Simulation summary

With r²SCAN+U+rVV10, we obtain for Ca2CuO2I2 (P4/mcc) a unit cell volume (Z = 10) of 1564 Å³.